Simulation summary

crystal; space group; case; theory; remark; result
Sn5Sb2Te8; I4/mmm; -; DFT-r2SCAN; -; formation energy from the elements -0.18 eV/atom
Mg5TiO4(BO3)2; Pmc2_1; -; DFT-r2SCAN; -; "Bader partial charge averaged over Mg sites 1.75 e; Bader partial charge averaged over Ti sites 2.35 e; Bader partial charge averaged over B sites 2.41 e; Bader partial charge averaged over O sites -1.59 e"
TaW7; P4/mmm; dilute Sn solute; DFT-r2SCAN; it replaces W; "dissolution energy at saturation 1.63 eV; volume change 3.8 Å³ per solute atom"
ScAl3C3; P6_3/mmc; Pm substitutional on Sc, in the growth that favours it most; r2SCAN with HSE06 band edges; -; ΔHf (EF = E_VBM + Eg/2) 0.28 eV
La2NiSb; Pnma; -; HSE12; -; atomic volume 27.7 A^3/atom
Cr2Ni9Ga; P4/mmm; -; DFT-r2SCAN; -; "plasma energy 2.95 eV; Fermi velocity vF (rms) 1.93 ×10⁵ m/s; resistivity–mean free path product (ρλ) 13.7 ×10⁻¹⁶ Ω m²; lowest Drude plasma frequency 2.40 eV; largest intraband plasma frequency 3.19 eV; resistivity × MFP along the best axis 11.4 ×10⁻¹⁶ Ω m²"
Ru4Si3 (010)/copper (111) junction, lattice match 2; -; -; r2SCAN+rVV10; -; "interfacial work of separation 3.49 J m-2; shortest nearest-neighbour distance across the interface 2.42 Å; ΔΦ (Ru4Si3 relative to Cu) -0.141 eV"
B20-type manganese monogermanide; -; at 300 K; DFT-r2SCAN; -; "upper cut-off frequency enclosing 50% of the integrated spectral thermal conductivity κ(ω) 55 cm-1; upper cut-off frequency enclosing 90% of the integrated spectral thermal conductivity κ(ω) 133 cm-1"
Ta3Ru3Ga2; R3m; -; DFT (LDA); -; electronic DOS in a window of about ±0.2 eV centered on the Fermi energy 0.673 states/eV per atom
SnO; Pbcm; electrons; r2SCAN + spin-orbit coupling; -; peak τ-scaled power factor σS²/τ at 300 K under the constraint abs(S) ≥ 100 μV K⁻¹ 14 ×10¹⁰ W/(m K² s)
CaLa3Ni14; R3m; -; DFT-r2SCAN; -; "resistivity–mean free path product along the worst axis 29.2 ×10⁻¹⁶ Ω m²; spin polarisation of the current 15 %"
CdAl4As4Se; R3m; -; HSE06+D3; -; net spin moment 0.00 μB/atom
C4H2Cl2N4O2; C2/c; H vacancy, site 8f at 0.1 0.07 0.01, in equilibrium with the phases into which the crystal would decompose; r2SCAN+rVV10 with HSE06 band edges; -; "E_f(q = +1, EF = E_VBM) 0.13 eV; E_f(q = 0, EF = E_VBM) 2.06 eV; E_f(q = -1, EF = E_VBM) 4.13 eV"
MnPt9Au2; P4/mmm; -; MACE-MPA-0 (machine-learned potential); -; atomic volume 15.8 A^3/atom
Zr2ZnN; Cmcm; -; DFT-r2SCAN; -; K0 150 GPa
painite (CaAl9ZrO15(BO3)); -; -; DFT-r2SCAN; -; "Frohlich constant for electrons 3.28; Eb (electron polaron) 274 meV; ⟨ħω_LO⟩ 79 meV"
amorphous tantalum hafnium silicon oxide (Ta0.8Hf0.13Si0.07O2.4); -; -; r2SCAN+rVV10; a learned potential made the glass; "k_min(300 K) in the Cahill-Pohl model 0.76 W/(m·K); high-temperature k_min from the Cahill model 0.81 W/(m·K); compressional wave velocity 4.00 km s⁻¹; shear wave speed 2.17 km s⁻¹"
MgInAlTe4; I-4; -; r2SCAN+rVV10; -; "vibrational free energy F_vib at T = 50 K 26 meV atom⁻¹; vibrational free energy F_vib at T = 100 K 19 meV atom⁻¹; vibrational free energy F_vib at T = 200 K -7 meV atom⁻¹; vibrational free energy F_vib at T = 298 K -44 meV atom⁻¹; vibrational free energy F_vib at T = 600 K -199 meV atom⁻¹; vibrational free energy F_vib at T = 1000 K -466 meV atom⁻¹"
Ga4NP3; Cm; Si substitutional on P (site 6 of 6), 1 in 12; DFT-HSE06; -; "calculated largest energy gap near the Fermi level 0.481 eV; calculated energy gap between occupied and unoccupied states 0.000 eV"
TiTe4; P4/mcc; -; vdW-DF-cx; -; electronic DOS in a window of about ±0.2 eV centered on the Fermi energy 0.284 states/eV per atom
Rh(O2)F4; P-1; -; r2SCAN+rVV10; -; "elastic shear modulus 11.1 GPa; tensile modulus 28.4 GPa; Poisson's ratio 0.28; crystal density 3.60 g/cm³; bulk modulus 16.5 GPa; universal elastic anisotropy index 5.9"
pyrite platinum pernitride; -; Be substitutional on N, 1 in 16; DFT-r2SCAN; -; calculated energy gap between occupied and unoccupied states 0.000 eV
Ac2ZnTiO6; P4mm; -; DFT-r2SCAN; -; "nearest-neighbour bond length d(Ti–O) 1.91 Å; nearest-neighbour bond length d(Zn–O) 1.98 Å; nearest-neighbour bond length d(Ac–O) 2.77 Å"
rutile germania; -; Ta hopping between interstitial positions, q=+5; DFT-HSE06; "r2SCAN's barrier changed by -0.85 eV from the smaller supercell to the larger, so it may not be converged in the cell's size; In r2SCAN a form with the displaced host atom further from the guest, or the host further rearranged, lies up to 0.8 eV below the lowest compact form"; energy barrier for three-dimensional migration 2.09 eV